First-principles data

## TiAlMgS4 in Imma
DFT-HSE06 results
maximum absolute local magnetic moment on Ti (atomic-sphere integration): 0.80 Bohr magnetons

## WTl2Cl6 in I4/mmm
DFT-HSE06 results
maximum absolute local magnetic moment on W (atomic-sphere integration): 1.20 Bohr magnetons